Calculated properties

[r²SCAN] TaNiCo4 [F-43m] (remark: doubtful): volume = 11.9 A^3/atom
[r²SCAN] Sc2Hf4TiTaN10 [Cm]: volume = 11.4 A^3/atom